First-principles data

Compound  Symmetry  Case  Method  Remark  Result
a-O-Si-N (36.4 at.% Si and 18.2 at.% N, balance O)  -  boron substitutional on silicon, ⟨…⟩ over sites  HSE06  this method failed its lab check in oxides; a learned potential made the glass; HSE06 spreads holes too much in silica; the carrier often lies away from the defect  charge-state transition level (0/-) referenced to the VBM 1.61 eV; charge-state transition level (0/-) under the CBM 3.85 eV
Ag2HgSnTe2S2  C2  N on Te's site  HSE06  -  charge-state transition level (0/-) referenced to the VBM 0.10 eV; charge-state transition level (0/-) under the CBM 0.55 eV
monoclinic ZrO2  P21/c  Al on Zr's site next to a vacancy of O  PBE0  at or just beyond a band edge in HSE06  charge-state transition level (-/2-) referenced to the VBM 5.65 eV; charge-state transition level (-/2-) under the CBM 0.32 eV
ordered InAs0.5P0.5  P-4m2  oxygen substitutional on arsenic  HSE06  -  charge-state transition level (+/0) referenced to the VBM 0.88 eV; charge-state transition level (+/0) under the CBM 0.00 eV
Mg2InSbN4  Pmn21  Mg vacancy  r2SCAN with HSE06 band edges  further charges may be stable  charge-state transition level (3+/2+) referenced to the VBM 0.31 eV; charge-state transition level (3+/2+) under the CBM 1.94 eV; charge-state transition level (2+/0) referenced to the VBM 1.23 eV; charge-state transition level (2+/0) under the CBM 1.01 eV; charge-state transition level (0/2-) referenced to the VBM 1.79 eV; charge-state transition level (0/2-) under the CBM 0.45 eV
α-TiNI  Pmmn  tellurium substitutional on iodine  HSE06  further charges may be stable  charge-state transition level (3+/2+) referenced to the VBM 0.08 eV; charge-state transition level (3+/2+) under the CBM 0.47 eV; charge-state transition level (2+/+) referenced to the VBM 0.18 eV; charge-state transition level (2+/+) under the CBM 0.36 eV; charge-state transition level (+/-) referenced to the VBM 0.47 eV; charge-state transition level (+/-) under the CBM 0.07 eV
HgBeSe2  I-42d  aluminum substitutional on beryllium  r2SCAN with HSE06 band edges  -  charge-state transition level (+/0) referenced to the VBM 1.85 eV; charge-state transition level (+/0) under the CBM 0.01 eV
Li4SeO5  C2/c  interstitial O  r2SCAN with HSE06 band edges  -  charge-state transition level (-/2-) referenced to the VBM 2.99 eV; charge-state transition level (-/2-) under the CBM 1.81 eV
Li2GeF6  P42/mnm  S on F's site, site 8j at 0.31 0.31 0.35  DD-RSH-CAM  further charges may be stable  charge-state transition level (0/-) referenced to the VBM 8.87 eV; charge-state transition level (0/-) under the CBM 4.81 eV
CdZn2S3  Cc  Cd vacancy  r2SCAN with HSE06 band edges  -  charge-state transition level (2+/0) referenced to the VBM 0.54 eV; charge-state transition level (2+/0) under the CBM 2.28 eV; charge-state transition level (-/2-) referenced to the VBM 1.26 eV; charge-state transition level (-/2-) under the CBM 1.56 eV
InSiSe3  C2/m  Br on Se's site, site 4i at 0.31 0 0.39  r2SCAN+rVV10 with HSE06 band edges  -  charge-state transition level (+/-) referenced to the VBM 0.97 eV; charge-state transition level (+/-) under the CBM 0.29 eV
Ca4GeP4  P42/nmc  Ca vacancy  r2SCAN with HSE06 band edges  further charges may be stable  charge-state transition level (2+/2-) referenced to the VBM 0.53 eV; charge-state transition level (2+/2-) under the CBM 0.28 eV
ordered In0.75Ga0.25N  Cm  carbon substitutional on nitrogen, 2a (0.43, 0, 0.1)  HSE06  further charges may be stable  charge-state transition level (3+/2+) referenced to the VBM 0.96 eV; charge-state transition level (3+/2+) under the CBM 0.06 eV; charge-state transition level (2+/+) referenced to the VBM 0.99 eV; charge-state transition level (2+/+) under the CBM 0.03 eV; charge-state transition level (+/0) referenced to the VBM 1.02 eV; charge-state transition level (+/0) under the CBM 0.00 eV
SrTeO4  Pbcn  oxygen vacancy, 8d site (0.21, 0.33, 0.13)  DD-RSH-CAM  further charges may be stable  charge-state transition level (2+/+) referenced to the VBM 3.05 eV; charge-state transition level (2+/+) under the CBM 3.48 eV; charge-state transition level (+/0) referenced to the VBM 3.25 eV; charge-state transition level (+/0) under the CBM 3.28 eV
wurtzite ZnO  P63mc  Na on Zn's site next to a vacancy of O  PBE0  -  charge-state transition level (+/-) referenced to the VBM 2.54 eV
TeSe  P1  nitrogen substitutional on selenium, 1a (0.73, 0.77, 0.84)  r2SCAN+rVV10 with HSE06 band edges  -  charge-state transition level (+/0) referenced to the VBM 0.04 eV; charge-state transition level (+/0) under the CBM 0.98 eV; charge-state transition level (0/-) referenced to the VBM 0.30 eV; charge-state transition level (0/-) under the CBM 0.72 eV